| Crystal | Symmetry | Theory | Result |
|---|---|---|---|
| w-BN | P63mc | PET-MAD-S 1.6 (machine-learned potential) | cell volume V (Z = 2) 23.56 Å³ |
| Sr2AuAs | Fm-3m | PET-MAD-S 1.6 (machine-learned potential) | cell volume (16 atoms) 440.4 Å³ |
| CaLaSbO | P4/nmm | r2SCAN+rVV10 | volume of the conventional unit cell 195.1 Å³; number of atoms in the cell 8 |
| Ag2GaAlSe4 | I-4 | PET-OMat-S+D3(BJ) (machine-learned potential) | unit cell volume 391.4 Å³; number of atoms in the cell 16; volume per atom 24.46 Å³ |
| Ga2AlAsN2 | Pm | PBEsol | unit-cell volume (12 atoms) 180.8 Å³ |
| chalcopyrite CuInS2 | I-42d | PBE0-1/3 | unit cell volume (16 atoms) 343.0 Å³ |
| CaN | C2/m | HSE06 | unit-cell volume 283.7 Å³; number of atoms in the cell 16; volume per atom 17.73 Å³ |
| HgTl2Cl2 | I4/mmm | LDA | unit cell volume (Z = 2) 318.9 Å³ |
| Au7Ni2In2 | Immm | PBEsol | volume of the unit cell 376.8 Å³; number of formula units Z 2 |
| Mn4CoIr3 | I4/mmm | PBEsol | unit cell volume (Z = 2) 207.5 Å³; volume per atom 12.97 Å³ |
| NbRuAl2 | P4/mmm | PBEsol | conventional cell volume (Z = 1) 59.17 Å³ |
| Ni2SBr2 | P63/mmc | r2SCAN+rVV10 | cell volume V (10 atoms) 192.5 Å³; volume per atom 19.25 Å³ |
| BaIrPtGa2 | P4/nmm | r2SCAN | volume of the unit cell 205.6 Å³; number of formula units Z 2 |
| Ba2PbHfO6 | R-3 | r2SCAN | volume of the unit cell (hexagonal axes, 30 atoms) 452.7 Å³; volume per atom 15.09 Å³ |
| Heusler YbPd2Sn | - | r2SCAN | volume of the unit cell (Z = 4) 302.9 Å³ |
| In2AlNAs2 | P-3m1 | r2SCAN | cell volume V 106.8 Å³; number of formula units Z 1 |